First-principles data

HSE06 hybrid DFT run on MnPtO4 in No. 1 finished: calculated band gap Eg = 2.21 eV